* KCrHfO4 (space group Pm): r2SCAN+U crystallographic density D_x 5.32 g/cm^3
* Ba2Mn3As2Te2 (space group P-4m2): r2SCAN crystallographic density D_x 5.52 g/cm^3, atomisation energy per atom 3.77 eV/atom
* SnTe (space group R-3m): r2SCAN+rVV10 crystallographic density D_x 6.08 g/cm^3, decomposition energy (negative if stable) 22 meV atom⁻¹, atomisation energy per atom 3.25 eV/atom, N(E_F) 0.03 per eV per atom [experiment: SnTe (Fm-3m): cohesive energy = 568 kJ/mol, or 2.94 eV per atom (heats of formation); SnTe (β, cubic, Fm-3m): density = 6.445 g/cm³]
* CaCrO4 (space group I41/amd): r2SCAN crystallographic density D_x 3.17 g/cm^3, decomposition energy (negative if stable) -173 meV atom⁻¹, atomisation energy per atom 5.35 eV/atom [experiment: density = 3.142 g/cm³ (chromatite, X-ray density from cell)]
* CaMg2TeO6 (space group R3): r2SCAN+rVV10 crystallographic density D_x 4.59 g/cm^3, decomposition energy (negative if stable) 41 meV atom⁻¹, atomisation energy per atom 5.01 eV/atom
* LuAcBe2Si2 (space group P6_3/mmc): r2SCAN crystallographic density D_x 6.90 g/cm^3, atomisation energy per atom 4.69 eV/atom, N(E_F) 0.42 per eV per atom
* AgPaS3 (space group Cmcm): r2SCAN crystallographic density D_x 6.74 g/cm^3, decomposition energy (negative if stable) -18 meV atom⁻¹, atomisation energy per atom 4.91 eV/atom
* SrCo3B2 (space group P6/mmm): r2SCAN crystallographic density D_x 7.12 g/cm^3, atomisation energy per atom 4.78 eV/atom, N(E_F) 0.33 per eV per atom
* K3GeO3(NH2) (space group P-1): r2SCAN crystallographic density D_x 2.86 g/cm^3, decomposition energy (negative if stable) -16 meV atom⁻¹, atomisation energy per atom 3.80 eV/atom
* YSn3As4 (space group P4/mmm): r2SCAN crystallographic density D_x 6.37 g/cm^3, atomisation energy per atom 3.60 eV/atom, N(E_F) 0.312 per eV per atom
* BiCl3 (space group P21/m): r2SCAN+D4 crystallographic density D_x 4.38 g/cm^3, decomposition energy (negative if stable) 38 meV atom⁻¹ [experiment: BiCl3 (phase not stated): density = 4.75 g/cm³ (298 K)]
* Ba3In9BiTe2 (space group I4/mmm): r2SCAN+rVV10 crystallographic density D_x 6.50 g/cm^3, decomposition energy (negative if stable) 54 meV atom⁻¹, atomisation energy per atom 3.22 eV/atom, N(E_F) 0.28 per eV per atom